First-principles data

Q: What does DFT-r2SCAN give for AuAg$_{2}$F in R3m?
A: The abs. cross section per particle volume (small sphere in water, 400–700 nm) is 40 μm²/μm³ and the abs. cross section per particle volume (small sphere in water, 700–1350 nm) is 1.1 μm²/μm³.

Task: estimate the DFT-r2SCAN result for Ti$_{8}$C$_{4}$Bi in C2/m.
Answer: abs. cross section per particle volume (small sphere in water, 400–700 nm) 13 μm²/μm³ and abs. cross section per particle volume (small sphere in water, 700–1350 nm) 6.1 μm²/μm³